Calculated properties

* ordered TaSe1.5S0.5 [P-1]: HSE06 hybrid DFT computed electronic band gap Eg with SOC included 0.00 eV
* Li8FeO6 [P-1]: r²SCAN+U mean atomic volume 8 Å3/atom
* strontium monouranate [R-3m]: r2SCAN meta-GGA electron DOS effective mass 14 m₀, effective density of states in the conduction band at 300 K 1.3e+21 per cm³, energy separation to the next conduction band 0.12 eV, effective mass of a hole (m*h) 1.9 m₀, mh* (DOS) 6.4 m₀, VB effective density of states at 300 K 4e+20 per cm³
* PbNi(SeO3)2 [Cmc21]: r²SCAN+U average Bader volume of Pb 21.7 Å^3, average Bader volume of Ni 9.1 Å^3, average Bader volume of Se 14.8 Å^3, average Bader volume of O 13.9 Å^3
* potassium calcium bromide [Cmcm]: r²SCAN+rVV10 E(VB) − E(VB−1) 0.00 eV
* NaCaLaBr6 [P3]: evGW0@r²SCAN computed min. direct gap 6.736 eV
* La3Mg3Al8 [Immm]: r2SCAN meta-GGA number of electrons in occupied 5d states per La atom 2.5, occupied La 5d band center relative to the Fermi level -2.01 eV, number of electrons in occupied 4f states per La atom 0.1, occupied La 4f band center relative to the Fermi level -1.51 eV, number of electrons in occupied 3p states per Al atom 2.3, occupied Al 3p band center relative to the Fermi level -2.68 eV
* ThMo2Si2C [P4/mmm]: r2SCAN meta-GGA D(EF) with spin-orbit interaction 0.43 per eV per atom
* NiAs-type ZrTe [P63/mmc]: r2SCAN meta-GGA lightness in the CIE L*a*b* color space 76, colour parameter a* 0.00, b* value 3, C* 3
* PtPdTe3Se [P3m1]: r2SCAN meta-GGA mean atomic volume 24 Å3/atom
* HfTaNb2 [P4/mmm]: r2SCAN meta-GGA Hf 5d projected DOS at the Fermi level (states/eV per Hf atom) 1.30, Ta 5d projected DOS at the Fermi level (states/eV per Ta atom) 0.95, Nb 4d projected DOS at the Fermi level (states/eV per Nb atom) 1.39
* CaB6O10 [P21/c], neutral O vacancy, site 4e at 0.37 0.64 0.4, O-rich: r2SCAN meta-GGA defect formation enthalpy ΔHf 5.8 eV
* C13H14O2S2 [P-1]: HSE06 hybrid DFT computed minimum direct band gap 3.32 eV, computed electronic band gap Eg with SOC included 3.32 eV
* CV2 [P-3m1], In replacing vanadium (In_V), on 1 of 18 sublattice sites: rev-vdW-DF2 density of states within about 0.4 eV of the Fermi energy 0.633 states/eV per atom
* V3Mo2Ru [P4/mmm]: r2SCAN meta-GGA enthalpy of formation -0.2 eV/atom
* CsCr2TiO8 [C2/m]: r²SCAN+U magnetization M 0.1 Bohr magnetons per atom
* CaPt2Al2 [I4/mmm]: r2SCAN meta-GGA lightness in the CIE L*a*b* color space 88, colour parameter a* -4, b* value 14, C* 14
* SrRu4Bi12 [Im-3]: r²SCAN+rVV10 unscreened intraband plasma energy 2.13 eV, first (lowest) plasmon energy 14.92 eV, solar absorptance at zero transmittance 44 %, VLT (10 nm film) 13 %, mean imaginary part of the interband dielectric function from 800 to 2500 nm 20
* crystalline NbZrC2 on amorphous HfO2 with 2 O/nm² between them: r2SCAN meta-GGA (remark: a learned potential made the glass) Φm of the separated electrode 5.303 eV, rigid work of separation 2.938 J/m^2
* InSiS3 [P-31m]: r²SCAN with spin–orbit coupling ni(900 K) 2.8e+15 per cm³
* α-Al2O3 [R-3c], N on O's site next to a vacancy of Al: r2SCAN meta-GGA (remark: N_O–v_Al can rearrange into a lower defect; v_Al can rearrange into a lower defect) pairing energy for (N_O–v_Al) (q = 0) formed from N_O (q = 0) + v_Al (q = 0) (isolated defects minus complex) 3.11 eV, pairing energy for (N_O–v_Al) (q = -1) formed from N_O (q = 0) + v_Al (q = -1) (isolated defects minus complex) 2.15 eV, pairing energy for (N_O–v_Al) (q = -3) formed from N_O (q = 0) + v_Al (q = -3) (isolated defects minus complex) 0.17 eV
* diamond cubic Si [Fd-3m], B on Si's site next to interstitial C: HSE06 hybrid DFT pairing energy for EF at the VBM (isolated defects minus complex) 1.97 eV, pairing energy for EF at midgap (isolated defects minus complex) 1.58 eV, pairing energy for EF at the CBM (isolated defects minus complex) 0.89 eV, pairing energy for neutral pair from neutral constituents (isolated defects minus complex) 2.15 eV
* Ag5PdF8 [I-4]: HSE06 hybrid DFT computed band gap 1.1 eV
* orthorhombic yttrium nickelate perovskite: r2SCAN meta-GGA enthalpy of formation -2.5 eV/atom
* RbCrP2Se4S3 [C2]: r²SCAN+rVV10 computed minimum direct band gap 1.90 eV
* FePd4Cu [Cmmm]: r2SCAN meta-GGA average QTAIM charge of Fe 0.84 e, average QTAIM charge of Pd -0.26 e, average QTAIM charge of Cu 0.18 e
* Mg6GeSe8 [Fm-3m]: r2SCAN meta-GGA magnetization M 0.0 Bohr magnetons per atom
* TlAgMoO5 [C2/c]: HSE06 hybrid DFT computed minimum direct band gap 2.49 eV, computed electronic band gap Eg with SOC included 2.35 eV, computed min. direct gap (incl. SOC) 2.47 eV
* ordered YGa0.2Al0.8 [P4/mmm]: DFT-LDA (remark: doubtful: it includes the strain energy of another functional's geometry) enthalpy of formation -0.5 eV/atom
* RbKS [Pnma]: r²SCAN+rVV10 E(VB) − E(VB−1) 0.00 eV
* L10 PdHg: r2SCAN meta-GGA unscreened intraband plasma energy 6.70 eV, unscreened plasma energy (minimum over polarisation directions) 5.97 eV, plasmonic FOM (−Re ε/Im ε) at 633 nm 0.19, solar absorptance at zero transmittance 37 %, VLT (10 nm film) 32 %, hyperbolic bandwidth 0.00 eV
* Ti2SnS6 [P-3m1]: M06-SX computed min. direct gap 1.579 eV